Calculated properties

Crystal; Theory; Remark; Calculated gap without tail states [eV]
amorphous silicon-selenium-sulfur (15 at.% Si, 69.7 at.% Se and 15.3 at.% S); HSE06; a learned potential made the glass; 2.523
amorphous gallium-silicon-arsenic-tellurium-selenium (8 at.% Ga, 5 at.% Si, 47 at.% As, 8 at.% Te and 32 at.% Se); HSE06; a learned potential made the glass; 1.898
amorphous germanium-silicon-tellurium (25 at.% Ge, 7 at.% Si and 68 at.% Te); HSE06; a learned potential made the glass; 1.329